Computed values

Calculations on Rb2SiAs2 (#72) with r2SCAN+rVV10 yield a barycentre of the filled part of the As 4p band referenced to the valence band edge E_v of -2.16 eV. Calculations on Sb2SeSI2 (#6) with r2SCAN+rVV10 yield a barycentre of the filled part of the S 3p band referenced to the valence band edge E_v of -2.88 eV, an I 5p orbital occupancy per atom of 5.3 and a barycentre of the filled part of the I 5p band referenced to the valence band edge E_v of -1.89 eV. With r2SCAN+rVV10, we obtain for Ba2SnSbAs (#11) a barycentre of the filled part of the As 4p band referenced to the valence band edge E_v of -1.83 eV. With r2SCAN+U, we obtain for RbCaCeBr6 (P-31c) a barycentre of the filled part of the Br 4p band referenced to the valence band edge E_v of -2.27 eV. With r2SCAN+rVV10, we obtain for TlMnScTe3 (Cmcm) a barycentre of the filled part of the Sc 3d band referenced to the valence band edge E_v of -2.03 eV, a Te 5s orbital occupancy per atom of 1.8, a barycentre of the filled part of the Te 5s band referenced to the valence band edge E_v of -10.74 eV, a Te 5p orbital occupancy per atom of 4.6 and a barycentre of the filled part of the Te 5p band referenced to the valence band edge E_v of -2.22 eV. Calculations on ordered SnTe0.2Se0.8 (#79) with r2SCAN+rVV10 yield a barycentre of the filled part of the Te 5p band referenced to the valence band edge E_v of -3.21 eV, a Se 4p orbital occupancy per atom of 4.5 and a barycentre of the filled part of the Se 4p band referenced to the valence band edge E_v of -3.39 eV. With r²SCAN, we obtain for KLi3GeS4 (P-1) a barycentre of the filled part of the S 3p band referenced to the valence band edge E_v of -1.45 eV. Calculations on Gd2Te3 (#62) with r2SCAN+rVV10 yield a barycentre of the filled part of the Te 5p band referenced to the valence band edge E_v of -2.43 eV. With r2SCAN+U, we obtain for BaPuCl5 (C2/c) a barycentre of the filled part of the Cl 3p band referenced to the valence band edge E_v of -2.65 eV.